{"formula": "Rb₂Pt(OH)₆", "sg": "#147", "xc": "r²SCAN+rVV10", "Rb 4p orbital occupancy per atom": 6.0, "occupied Rb 4p band center relative to the valence band maximum [eV]": -9.44, "Pt 5d orbital occupancy per atom": 7.7, "occupied Pt 5d band center relative to the valence band maximum [eV]": -3.12, "O 2p orbital occupancy per atom": 5.0, "occupied O 2p band center relative to the valence band maximum [eV]": -3.50}
{"formula": "HoCuSb₂", "sg": "#129", "case": "neutral V_Sb, site 2b at 0.75 0.25 0.5, Sb-rich", "xc": "r2SCAN", "E_f [eV]": 0.57}